First-principles data

formula  space group  method  result
CaRhO3  Cmcm  GGA-PBEsol  cell volume 218.2 Å³; number of atoms in the cell 20
Cr2Cs2O7  C2/m  r²SCAN  unit cell volume 434.7 Å³; number of atoms in the cell 22
Pb4HgSTe4  R3m  PET-OMAD-S (machine-learned potential)  conventional cell volume (hexagonal axes, Z = 3) 1206 Å³
Ge2N2O  Cmc2_1  GGA-PBEsol  unit-cell volume (20 atoms) 279.4 Å³